Computed values

Within r²SCAN+rVV10, KTl2PaBr8 (potassium thallium protactinium bromide) (P2/m, #10) is found to have a NN Pa–Br separation of 2.70 Å, a NN Tl–Br separation of 3.02 Å and a NN K–Br separation of 3.17 Å.
SrCuCrS3 (strontium copper chromium sulfide) (Cmcm, #63) was studied in DFT-r2SCAN, where its NN Cu–S separation equals 2.26 Å, its NN Cr–S separation equals 2.51 Å and its NN Sr–S separation equals 2.96 Å.
Sc2WFe3 (P63/mmc) was studied in DFT-r2SCAN, where its dNN(Fe–Fe) equals 2.47 Å, its NN W–Fe separation equals 2.54 Å and its NN Sc–Fe separation equals 2.90 Å.
Within DFT-r2SCAN, Sc2B3C (Pmm2, #25) is found to have a NN B–C separation of 1.70 Å, a dNN(B–B) of 1.76 Å and a NN Sc–B separation of 2.47 Å.
Within r²SCAN+rVV10, C10H5FN2 (P-1, #2) is found to have a NN C–H separation of 1.08 Å, a NN C–N separation of 1.16 Å, a NN C–F separation of 1.34 Å and a dNN(C–C) of 1.37 Å.
Zr2GeC MAX phase (P6_3/mmc, #194) was studied in DFT-r2SCAN, where its NN Zr–C separation equals 2.31 Å and its NN Zr–Ge separation equals 2.89 Å.
the Sc-Pd-Ag compound Sc11Pd4Ag9 (Cmmm, #65) was studied in DFT-r2SCAN, where its NN Sc–Pd separation equals 2.68 Å, its NN Pd–Ag separation equals 2.85 Å and its NN Sc–Ag separation equals 2.90 Å.
Within r²SCAN+rVV10, CrSCl (Pmmn, #59) is found to have a NN Cr–Cl separation of 2.36 Å and a NN Cr–S separation of 2.38 Å.